DFT results

| formula | symmetry | theory | result |
|---|---|---|---|
| hexagonal Ce₃AlTiS₇ | No. 173 | r²SCAN | crystal binding energy relative to isolated atoms 5.48 eV per atom; ρ 4.40 g/cc |
| monoclinic HgP₂ | No. 14 | r²SCAN | crystal binding energy relative to isolated atoms 2.41 eV per atom; ρ 6.26 g/cc; heat of formation with spin-orbit effects included -0.022 eV per atom |
| tetragonal LiMg₂AlO₄ | No. 121 | AFQMC | crystal binding energy relative to isolated atoms 5.364 eV per atom |
| rhombohedral Na₃Ce₃US₈ | No. 166 | r²SCAN+rVV10 | crystal binding energy relative to isolated atoms 5.13 eV per atom; ρ 4.22 g/cc |
| monoclinic NpO₂(SeO₃) | No. 11 | r²SCAN+rVV10 | crystal binding energy relative to isolated atoms 5.19 eV per atom; ρ 6.43 g/cc; heat of formation with spin-orbit effects included -2.080 eV per atom |
| rhombohedral Ba₂Ca₅ | No. 166 | r²SCAN | crystal binding energy relative to isolated atoms 2.04 eV per atom; ρ 2.34 g/cc |
| tetragonal Fe₅Al₄Si | No. 123 | r²SCAN | crystal binding energy relative to isolated atoms 4.46 eV per atom |
| KNa2NpI6 | R3 | r²SCAN+rVV10 | crystal binding energy relative to isolated atoms 3.14 eV per atom; ρ 4.35 g/cc; heat of formation with spin-orbit effects included -1.424 eV per atom |